We ran PET-OMAD-S+D3(BJ) (machine-learned potential) on cubic caesium lead bromide (Pm-3m, #221) and found that its volume of the unit cell (Z = 1) is 194.5 Å³ and its volume per atom is 38.89 Å³. When orthorhombic Ir1 Si2 Ti1 (Pmc21, #26) is calculated with DFT-PBEsol, the volume of the unit cell (Z = 2) is 111.3 Å³ and the volume per atom is 13.92 Å³.